* Sr2ZnTeO6 (C2/m), holes: HSE06+SOC thermopower S with 1e+18 carriers/cm³ at 300 K 711 μV K⁻¹, thermopower S with 1e+19 carriers/cm³ at 300 K 513 μV K⁻¹, thermopower S with 1e+20 carriers/cm³ at 300 K 317 μV K⁻¹, thermopower S with 1e+21 carriers/cm³ at 300 K 137 μV K⁻¹
* triclinic Y3(BO3)S3 (No. 2), temperature: 300 K: r²SCAN frequency at which the normalised accumulated lattice thermal conductivity reaches 50% 58 cm-1, frequency at which the normalised accumulated lattice thermal conductivity reaches 90% 153 cm-1